Computed values

Calculations on the cesium sodium iridium chloride Cs2NaIrCl6 (P-3m1, trigonal) with DFT (PBEsol) yield a cell volume of 295.7 Å³ and a number of atoms in the cell of 10. Calculations on BAl2As3 (P3m1) with PET-OMAD-S+D3(BJ) (machine-learned potential) yield a unit cell volume (6 atoms) of 115.8 Å³ and a volume per atom of 19.30 Å³.